Computed values

According to r2SCAN+rVV10, melt-quenched amorphous As–Sb–Te (20 at.% As, 40 at.% Sb and 40 at.% Te) (remark: a learned potential made the glass; its conductivities tend to be high) has a Cahill–Pohl κ_min at 300 K of 0.26 W m⁻¹ K⁻¹, a high-temperature amorphous limit of thermal conductivity (Cahill–Pohl) of 0.27 W m⁻¹ K⁻¹, a longitudinal speed of sound of 2.36 km s⁻¹ and a transverse elastic wave velocity of 1.28 km s⁻¹.

According to r2SCAN+rVV10, melt-quenched amorphous Ta0.8Al0.12Nb0.08O2.38 (remark: a learned potential made the glass) has a Cahill–Pohl κ_min at 300 K of 0.78 W m⁻¹ K⁻¹, a high-temperature amorphous limit of thermal conductivity (Cahill–Pohl) of 0.84 W m⁻¹ K⁻¹, a longitudinal speed of sound of 4.11 km s⁻¹ and a transverse elastic wave velocity of 2.28 km s⁻¹.

At the r2SCAN+rVV10 level, melt-quenched amorphous SiBaOxNy (Si:Ba = 93:7, O:N = 60:40) (remark: a learned potential made the glass) shows a Cahill–Pohl κ_min at 300 K of 1.2 W m⁻¹ K⁻¹, a high-temperature amorphous limit of thermal conductivity (Cahill–Pohl) of 1.5 W m⁻¹ K⁻¹, a longitudinal speed of sound of 6.97 km s⁻¹ and a transverse elastic wave velocity of 4.02 km s⁻¹.

At the r2SCAN+rVV10 level, melt-quenched amorphous Ge0.23As0.18Sb0.18Se0.41 (remark: a learned potential made the glass; its conductivities tend to be high) shows a Cahill–Pohl κ_min at 300 K of 0.31 W m⁻¹ K⁻¹, a high-temperature amorphous limit of thermal conductivity (Cahill–Pohl) of 0.31 W m⁻¹ K⁻¹, a longitudinal speed of sound of 2.51 km s⁻¹ and a transverse elastic wave velocity of 1.37 km s⁻¹.

At the r2SCAN+rVV10 level, melt-quenched amorphous Si0.42Nb0.32Ge0.26O2.16 (remark: a learned potential made the glass; the cells have voids) shows a Cahill–Pohl κ_min at 300 K of 0.81 W m⁻¹ K⁻¹, a high-temperature amorphous limit of thermal conductivity (Cahill–Pohl) of 0.88 W m⁻¹ K⁻¹, a longitudinal speed of sound of 4.53 km s⁻¹ and a transverse elastic wave velocity of 2.67 km s⁻¹.

According to r2SCAN+rVV10, amorphous Ta57La43 oxide (remark: a learned potential made the glass) has a Cahill–Pohl κ_min at 300 K of 0.71 W m⁻¹ K⁻¹, a high-temperature amorphous limit of thermal conductivity (Cahill–Pohl) of 0.76 W m⁻¹ K⁻¹, a longitudinal speed of sound of 4.07 km s⁻¹ and a transverse elastic wave velocity of 2.06 km s⁻¹.

At the r2SCAN+rVV10 level, amorphous In53Al30Ga11Si6 oxide (remark: a learned potential made the glass) shows a Cahill–Pohl κ_min at 300 K of 1.0 W m⁻¹ K⁻¹, a high-temperature amorphous limit of thermal conductivity (Cahill–Pohl) of 1.1 W m⁻¹ K⁻¹, a longitudinal speed of sound of 5.38 km s⁻¹ and a transverse elastic wave velocity of 2.78 km s⁻¹.

At the r2SCAN+rVV10 level, melt-quenched amorphous Zn0.5Ge0.26Si0.24O1.5 (remark: a learned potential made the glass) shows a Cahill–Pohl κ_min at 300 K of 0.95 W m⁻¹ K⁻¹, a high-temperature amorphous limit of thermal conductivity (Cahill–Pohl) of 1.1 W m⁻¹ K⁻¹, a longitudinal speed of sound of 5.06 km s⁻¹ and a transverse elastic wave velocity of 2.62 km s⁻¹.

At the r2SCAN+rVV10 level, amorphous In70Sn18W12 oxide (remark: a learned potential made the glass) shows a Cahill–Pohl κ_min at 300 K of 0.87 W m⁻¹ K⁻¹, a high-temperature amorphous limit of thermal conductivity (Cahill–Pohl) of 0.97 W m⁻¹ K⁻¹, a longitudinal speed of sound of 4.80 km s⁻¹ and a transverse elastic wave velocity of 2.40 km s⁻¹.

At the r2SCAN+rVV10 level, melt-quenched amorphous Zn0.53In0.47O1.23 (remark: a learned potential made the glass) shows a Cahill–Pohl κ_min at 300 K of 0.91 W m⁻¹ K⁻¹, a high-temperature amorphous limit of thermal conductivity (Cahill–Pohl) of 1.0 W m⁻¹ K⁻¹, a longitudinal speed of sound of 5.13 km s⁻¹ and a transverse elastic wave velocity of 2.46 km s⁻¹.

At the r2SCAN+rVV10 level, melt-quenched amorphous Ge0.33Te0.14Se0.53 (remark: a learned potential made the glass; its conductivities tend to be high) shows a Cahill–Pohl κ_min at 300 K of 0.26 W m⁻¹ K⁻¹, a high-temperature amorphous limit of thermal conductivity (Cahill–Pohl) of 0.27 W m⁻¹ K⁻¹, a longitudinal speed of sound of 2.26 km s⁻¹ and a transverse elastic wave velocity of 1.24 km s⁻¹.

According to r2SCAN+rVV10, amorphous Hf50Lu30La12Si8 oxide (remark: a learned potential made the glass) has a Cahill–Pohl κ_min at 300 K of 0.86 W m⁻¹ K⁻¹, a high-temperature amorphous limit of thermal conductivity (Cahill–Pohl) of 0.95 W m⁻¹ K⁻¹, a longitudinal speed of sound of 4.66 km s⁻¹ and a transverse elastic wave velocity of 2.44 km s⁻¹.

At the r2SCAN+rVV10 level, amorphous Si89P11 oxide (remark: a learned potential made the glass) shows a Cahill–Pohl κ_min at 300 K of 1.0 W m⁻¹ K⁻¹, a high-temperature amorphous limit of thermal conductivity (Cahill–Pohl) of 1.2 W m⁻¹ K⁻¹, a longitudinal speed of sound of 5.70 km s⁻¹ and a transverse elastic wave velocity of 3.52 km s⁻¹.

At the r2SCAN+rVV10 level, melt-quenched amorphous In0.77Zn0.13Ge0.1O1.485 (remark: a learned potential made the glass) shows a Cahill–Pohl κ_min at 300 K of 0.87 W m⁻¹ K⁻¹, a high-temperature amorphous limit of thermal conductivity (Cahill–Pohl) of 0.96 W m⁻¹ K⁻¹, a longitudinal speed of sound of 4.79 km s⁻¹ and a transverse elastic wave velocity of 2.43 km s⁻¹.

At the r2SCAN+rVV10 level, melt-quenched amorphous Ge0.21Te0.51Se0.28 (remark: a learned potential made the glass; its conductivities tend to be high) shows a Cahill–Pohl κ_min at 300 K of 0.23 W m⁻¹ K⁻¹, a high-temperature amorphous limit of thermal conductivity (Cahill–Pohl) of 0.24 W m⁻¹ K⁻¹, a longitudinal speed of sound of 2.13 km s⁻¹ and a transverse elastic wave velocity of 1.16 km s⁻¹.

According to r2SCAN+rVV10, melt-quenched amorphous La0.53Al0.31Ti0.16O1.58 (remark: a learned potential made the glass) has a Cahill–Pohl κ_min at 300 K of 0.84 W m⁻¹ K⁻¹, a high-temperature amorphous limit of thermal conductivity (Cahill–Pohl) of 0.92 W m⁻¹ K⁻¹, a longitudinal speed of sound of 4.88 km s⁻¹ and a transverse elastic wave velocity of 2.50 km s⁻¹.